* LaFI2, 2D form, two monolayers in the same orientation, iodine above iodine: PET-MAD-S 1.6+D3(BJ) (machine-learned potential) interlayer binding energy Eb of the two sheets 0.141 J/m2